r²SCAN gives Sr3PbSc2As2O12 [Pn-3m] a volume of the conventional unit cell of 480.0 Å³ and a number of formula units Z of 2.
PET-MAD-S 1.6 (machine-learned potential) gives NaBr [Pm-3m, No. 221] a volume of the unit cell of 50.08 Å³ and a number of formula units Z of 1.
r²SCAN gives Zr3PdPtAuZn3 [P-6, No. 174] a unit-cell volume of 158.0 Å³ and a number of formula units Z of 1.
r²SCAN gives La2Co3 [Fdd2, No. 43] a unit cell volume of 807.6 Å³ and a number of atoms in the cell of 40.
r²SCAN+D3(BJ) predicts that NaGaSi [P63/mmc, No. 194] has a conventional cell volume of 131.7 Å³ and a number of atoms in the cell of 6.
HSE gives PbSb2O6-type SrSb2O6 a volume of the unit cell (9 atoms) of 130.7 Å³ and a volume per atom of 14.52 Å³.
r²SCANh gives Cu18Sc17VO36 [P-3m1, No. 164] a cell volume V (Z = 1) of 906.5 Å³.
r²SCAN gives GaInPSb [I212121, No. 24] a conventional cell volume of 433.6 Å³ and a number of formula units Z of 4.
r²SCAN+D4 predicts that LaAuO [P4/nmm, No. 129] has a unit cell volume (6 atoms) of 122.6 Å³.
r²SCAN gives Rh4Ni3PtGe4 [P-43m, No. 215] a cell volume V of 177.1 Å³ and a number of atoms in the cell of 12.
SevenNet-l3i5 (machine-learned potential) predicts that RbSeO4F [P-1, No. 2] has a unit-cell volume of 259.5 Å³ and a number of atoms in the cell of 14.
GGA-PBEsol gives YPt2B2C [I4/mmm, No. 139] a volume of the unit cell (Z = 2) of 151.7 Å³.
GGA-PBEsol gives La2Er2In2O [I4/mmm, No. 139] a unit cell volume (Z = 2) of 366.2 Å³.
SevenNet-0 (machine-learned potential) predicts that TaRh [P4/nmm] has a unit-cell volume (Z = 2) of 66.07 Å³.
HSE gives Zr3V3Ir2 [Pmm2, No. 25] a unit cell volume of 131.6 Å³ and a number of formula units Z of 1.
r²SCAN predicts that KRuO3 [R-3m, No. 166] has a volume of the unit cell (hexagonal axes, 30 atoms) of 426.9 Å³.
GGA-PBEsol predicts that SnO2 [P6422, No. 181] has a volume of the conventional unit cell of 202.6 Å³ and a number of formula units Z of 3.
mBEEF gives Cd3HgSe4 [Amm2, No. 38] a cell volume of 470.3 Å³ and a number of formula units Z of 2.
PET-MAD-S 1.6 (machine-learned potential) gives CsLaTe2 [P63/mmc] a unit-cell volume of 347.7 Å³ and a number of atoms in the cell of 8.
r²SCAN gives K3PaF8 [I4/mmm] a volume of the conventional unit cell (24 atoms) of 412.6 Å³.
r²SCAN predicts that Na2Ca2Eu [P-3m1, No. 164] has a unit cell volume of 209.0 Å³ and a number of formula units Z of 1.
r²SCAN predicts that LaBiMn2O6 [R32, No. 155] has a cell volume (hexagonal axes, Z = 3) of 356.4 Å³.
r²SCAN+rVV10 gives Ba3ZnGa [Cmcm, No. 63] a unit cell volume (20 atoms) of 773.2 Å³ and a volume per atom of 38.66 Å³.
SevenNet-l3i5 (machine-learned potential) predicts that CsPbHBr2 [P4/mmm, No. 123] has a unit cell volume of 171.9 Å³ and a number of atoms in the cell of 5.
PET-OMat-S (machine-learned potential) gives FeCr3C4 [Pmmm, No. 47] a unit cell volume (Z = 1) of 67.09 Å³ and a volume per atom of 8.386 Å³.
r²SCAN predicts that Ba2CaSe2F2 [P-4m2, No. 115] has a unit-cell volume (7 atoms) of 188.6 Å³ and a volume per atom of 26.94 Å³.
r²SCAN predicts that PmCuSi [P-62m] has a unit cell volume (Z = 3) of 173.5 Å³.
r²SCAN+rVV10 predicts that Ca2Y2S5 [Cmcm, No. 63] has a volume of the conventional unit cell (36 atoms) of 848.5 Å³.
r²SCAN gives rock-salt SrSe [Fm-3m, No. 225] a unit cell volume (Z = 4) of 247.4 Å³ and a volume per atom of 30.93 Å³.
r²SCAN+rVV10 gives BaSrCuH5 [Ama2, No. 40] a unit cell volume (Z = 4) of 476.2 Å³ and a volume per atom of 14.88 Å³.
LDA gives Tl2PdO2 [Immm, No. 71] a unit-cell volume of 161.3 Å³ and a number of atoms in the cell of 10.
SOGGA11 gives YPo [Fm-3m, No. 225] a cell volume (Z = 4) of 253.9 Å³.